| compound | space group | method | unit cell volume (32 atoms) [Å³] | volume per atom [Å³] |
|---|---|---|---|---|
| orthorhombic Ta3Fe2Si3 | Cmcm | DFT-PBE | 446.1 | 13.94 |